Calculated properties

r²SCAN gives NiPdAs6 in C2/m a per-atom electron population of the occupied As(4p) states of 3.3 and a barycentre of the filled part of the As 4p band referenced to the Fermi energy of -4.12 eV.
r²SCAN predicts that Sr₃Zn₄Al₂ in No. 12 (remark: metallic, and in good metals electrons carry most of the heat) has a bulk/shear modulus ratio of 1.85, a vl of 3.96 km s⁻¹, a transverse elastic wave velocity vt of 2.22 km s⁻¹, an average elastic wave velocity vm of 2.47 km s⁻¹, a Debye temperature TD of 252 K and a minimum lattice thermal conductivity of 0.55 W/m·K.
HSE06 predicts that the (100) face of Sr₅Ge₂P₆ in No. 55 (a half layer of Sr termination above P, from the bulk band edges) has a surface electron affinity (EA) of 2.23 eV.
HSE06 predicts that NaScZrO₄ in No. 26 has a calculated band gap of 5.47 eV.